Computed values

AlNdBa2O5 (P2_1) by the Bethe-Salpeter equation (on r2SCAN's bands) -> BSE binding energy of the lowest singlet exciton 0.725 eV, singlet–triplet energy gap ΔE_ST 68.2 meV, oscillator strength f of the lowest-energy bright exciton, maximized over light polarization 0.4 per nm³, total oscillator strength of the first bright excitonic transition 0.14 per nm³, splitting between the lowest singlet and the first non-dark singlet 0.000 meV, energy separation from S_1 to the first bright excitonic state 145 meV